Computed values

crystal & symmetry & method & unit cell volume (6 atoms) [Å³] \\
\hline
Zr2GeAsTe2 & #115 & r2SCAN+D3(BJ) & 130.7 \\